DFT results

crystal  symmetry  case  theory  result
SnSiS3  P21/c  -  r2SCAN+rVV10  modulus of rigidity 14.4 GPa; Young's modulus of elasticity 34.9 GPa; Poisson's coefficient ν 0.21; ρ 3.34 g/cm^3; hydrostatic bulk modulus 17.3 GPa; AU 2.9
fcc Al(111) on top of vacancy-ordered double perovskite Cs2ZrCl6(111)  -  -  r2SCAN+rVV10  minimum distance across the interface d_min 3.54 angstrom; dipole-induced potential shift at the interface 0.378 eV
TlHgScBr6  P312  -  r2SCAN+rVV10  effective mass of holes in the a–b plane 1.3 m_0; hole effective mass along the c axis 0.81 m_0
hilgenstockite (Ca4O9P2)  -  -  DFT (r2SCAN)  stiffness matrix element C11 169 GPa; stiffness matrix element C12 53.8 GPa; stiffness matrix element C13 56.5 GPa; stiffness matrix element C22 141 GPa; stiffness matrix element C23 42.4 GPa; stiffness matrix element C33 155 GPa
rock-salt KF(100) on top of cubic LaAlO3(110), coincidence cell 2  -  -  r2SCAN+rVV10  ideal work of separation (W_sep) 0.564 J m-2; minimum distance across the interface d_min 2.45 angstrom; dipole-induced potential shift at the interface -2.04 eV
Zn3CuBa2Ge4  P-4m2, no. 115  -  DFT (r2SCAN)  unscreened Drude plasma frequency ħω_p 4.11 eV; minimum principal-axis bare plasma energy ħω_p,min 2.96 eV; lowest plasmon energy 12.31 eV; solar absorptance at zero transmittance 43 %; T_lum (film thickness 10 nm) 28 %; width of the hyperbolic region 0.09 eV
vacancy-ordered double perovskite Cs2TeBr6  -  -  r2SCAN+rVV10  phonon cutoff frequency 220 cm⁻¹; frequency of the highest longitudinal optical (LO) mode at the Γ point 220 cm⁻¹; average phonon frequency 85 cm⁻¹; first-moment Debye temperature 164 K; width of the largest phonon bandgap 56 cm⁻¹; phonon zero-point energy EZP 15.9 meV atom⁻¹
Al2Ta3TiC2  P3m1, no. 156  -  DFT (r2SCAN)  V/N 14.1 Å^3/atom
PbTlKSe2  C2/m, no. 12  -  r2SCAN+rVV10 shifted to the HSE06 gap  calculated absorption onset relative to the band gap 0.21 eV; photon energy hν at the 10 per micron onset of direct absorption 2.25 eV; direct contribution to the absorption coefficient at 589 nm 4.5 per μm; maximum theoretical PV efficiency for a 0.5-micrometer-thick absorber (direct absorption only) 26.1 %
AgScMnCl6  P312  on the lattice of KScMnCl6  hybrid DFT (HSE06)  calculated bandgap energy 3.99 eV
AuMnAg2Br6  R3, no. 146  -  r2SCAN+U+rVV10  Mn magnetic moment 4.49 μ_B; Au magnetic moment -0.08 μ_B
P4/nmm LaOF(100) on P21/c TaON(111)  -  -  r2SCAN+rVV10 with HSE06 band edges  VBM of the film relative to the substrate -1.34 eV; CBM of the film relative to the substrate 1.97 eV
MoV2S6  R-3  -  HSEsol  calculated bandgap energy 0.00 eV
Mo2FeBaO8  C2/m, no. 12  -  r2SCAN+U  V/N 17.1 Å^3/atom
CsCdAsCl6  P312  -  r2SCAN+rVV10  effective mass of holes in the a–b plane 30 m_0; hole effective mass along the c axis 10 m_0
Hf2PtSi2  Immm  -  DFT (r2SCAN)  min. optical phonon freq. at Γ (imag. as negative) 106.8 cm⁻¹